According to DFT (r2SCAN), NaOs2O6 [Fm-3m] has a calculated density of 7.68 g/cm^3, a crystal binding energy relative to isolated atoms of 5.06 eV atom⁻¹ and a DOS at EF of 0.30 per eV per atom.
According to DFT (r2SCAN), half-Heusler LiZnP has a calculated density of 3.69 g/cm^3, a signed distance to the hull of all other phases (positive above) of -132 meV atom⁻¹ and a crystal binding energy relative to isolated atoms of 2.80 eV atom⁻¹.
At the DFT (r2SCAN) level, MnWN2 [Pbcm] shows a calculated density of 10.91 g/cm^3 and a crystal binding energy relative to isolated atoms of 5.82 eV atom⁻¹.
According to DFT-PBEsol, zincblende ZnO has a calculated density of 5.705 g/cm^3, a mean nearest-neighbor separation of 1.974 angstrom, a unit-cell edge length a of 4.559 angstrom and a smallest separation between any zinc atom and another atom of 1.974 angstrom. Measurements on it find a = 4.463 Å (zinc blende). Measurements on ZnO (hexagonal (6mm), P63mc) find a density of 5.68 g/cm³ (single crystal).
According to DFT (r2SCAN), Y4Ge3 [I-43d] has a calculated density of 5.50 g/cm^3, a signed distance to the hull of all other phases (positive above) of -33 meV atom⁻¹, a crystal binding energy relative to isolated atoms of 5.03 eV atom⁻¹ and a DOS at EF of 0.05 per eV per atom.
According to DFT (r2SCAN), Y2BeO4 [Pnma] has a calculated density of 4.58 g/cm^3, a signed distance to the hull of all other phases (positive above) of 29 meV atom⁻¹ and a crystal binding energy relative to isolated atoms of 6.93 eV atom⁻¹.
According to r2SCAN+rVV10, KTl2TaSe4 [I-42m] has a calculated density of 6.39 g/cm^3, a signed distance to the hull of all other phases (positive above) of -6 meV atom⁻¹ and a crystal binding energy relative to isolated atoms of 3.99 eV atom⁻¹.
At the DFT (r2SCAN) level, PtTl2 [Fm-3m] shows a calculated density of 13.60 g/cm^3, a signed distance to the hull of all other phases (positive above) of 5 meV atom⁻¹, a crystal binding energy relative to isolated atoms of 3.41 eV atom⁻¹ and a DOS at EF of 0.35 per eV per atom.